{"compound": "orthorhombic SrMgH4", "space_group": "#36", "method": "DFT (r2SCAN)", "elastic constant (C11) [GPa]": 98.6, "elastic constant (C12) [GPa]": 18.7, "elastic constant (C13) [GPa]": 39.4, "elastic constant (C22) [GPa]": 63.5, "elastic constant (C23) [GPa]": 20.0, "elastic constant (C33) [GPa]": 60.7}
{"compound": "monoclinic YNiO2", "space_group": "#12", "method": "r2SCAN+U, under hydrostatic pressure", "bulk modulus under hydrostatic pressure [GPa]": 121}